First-principles data

* Ti4NbBi4 [I4/m]: r2SCAN electric field gradient V_zz at Ti -1.24 ×10²¹ V/m², asymmetry parameter η of the Ti EFG tensor 0.80, Ti quadrupolar coupling constant C_Q (absolute value) 7.42 MHz, position of the highest-frequency peak in the titanium NQR spectrum 1.48 MHz, electric field gradient V_zz at Nb -4.77 ×10²¹ V/m², asymmetry parameter η of the Nb EFG tensor 0.00
* BaCaAl4O8 [Imm2], at 300 K: r2SCAN κ_ph ∥ a 4.1 W/(m K), κ_L,b 4.4 W/(m K), κ_lat (c axis) 4.4 W/(m K)
* LaAu5In [P4/nmm]: r2SCAN avg. Bader charge (La) 1.73 e, avg. Bader charge (Au) -0.52 e, avg. Bader charge (In) 0.87 e
* Ir6Zn3Al2Ga [Immm], +3.6% shear strain between [001] and [010]: r2SCAN lowest optical-branch frequency at the BZ center (negative for an imaginary mode) 84.17 1/cm
* Cd4HgS4Te [I-4m2]: r2SCAN lowest optical-branch frequency at the BZ center (negative for an imaginary mode) 28.54 1/cm, average lattice thermal conductivity at 300 K 2.076 W/(m K), phonon thermal conductivity κ_ph in the plane normal to c at 300 K 2.432 W/(m K), isotropic average of the lattice thermal conductivity tensor at 300 K in the absence of isotopic disorder 2.102 W/(m K)
* CsYZnSe3 [Cmcm], at 300 K: r2SCAN+rVV10 cubic force at classical thermal amplitudes (% of harmonic) 20, four-phonon scattering as a percentage of all scattering of heat-carrying phonons 12, percentage contribution of tunneling to thermal conductivity 6
* 3C-SiC [F-43m], Cr on Si's site: HSE06 PL FWHM (300 K, electron capture, initial charge +1) 0.42 eV
* ScRhIn4Ga [P4/mmm]: r2SCAN Fermi-level density of states 0.33 per eV per atom
* BaS6 [C2/c]: PBEsol orientationally averaged effective hole mass (harmonic average) 0.543 m₀
* MgPd8Pt2 [C2/m]: r2SCAN Fermi-level density of states 1.32 per eV per atom
* LaZnFeSnO6 [Pc]: r2SCAN+U T_N 22 K, mean-field ordering temperature 34 K, Weiss temperature -71 K, width of the magnon spectrum 4.3 meV, highest magnon speed 2.5 km s⁻¹, slowest magnon speed 1.2 km s⁻¹
* BeAlAsPo [R3m]: r2SCAN+rVV10 elastic shear modulus 39 GPa, modulus of elasticity in tension 97 GPa